## hexagonal Sc₄SnC₂S [P-6m2]
r2SCAN results
energy above the hull (EAH): 5 meV/atom
cohesive energy: 5.86 eV atom⁻¹
DOS(E_F): 0.19 per eV per atom
unrenormalised electronic heat capacity coefficient: 3.60 mJ/(mol K²)
volumetric mass density: 4.37 g/cc
E_form (SOC): -1.164 eV atom⁻¹

## tetragonal Ta₅W₄Cu [P4/mmm]
r2SCAN results
energy above the hull (EAH): 51 meV/atom
cohesive energy: 7.59 eV atom⁻¹
DOS(E_F): 0.85 per eV per atom
unrenormalised electronic heat capacity coefficient: 20.0 mJ/(mol K²)
volumetric mass density: 17.17 g/cc
E_form (SOC): -0.036 eV atom⁻¹

## tetragonal Mg₅NiPt₄ [P4/mmm]
r2SCAN results
energy above the hull (EAH): 33 meV/atom
cohesive energy: 4.34 eV atom⁻¹
DOS(E_F): 0.22 per eV per atom
unrenormalised electronic heat capacity coefficient: 5.2 mJ/(mol K²)
volumetric mass density: 10.56 g/cc
E_form (SOC): -0.713 eV atom⁻¹

## orthorhombic MnFe₁₄Ir [Cmmm]
r2SCAN results
energy above the hull (EAH): 40 meV/atom
cohesive energy: 4.75 eV atom⁻¹
DOS(E_F): 0.57 per eV per atom
unrenormalised electronic heat capacity coefficient: 21.6 mJ/(mol K²)
volumetric mass density: 8.76 g/cc
E_form (SOC): -0.023 eV atom⁻¹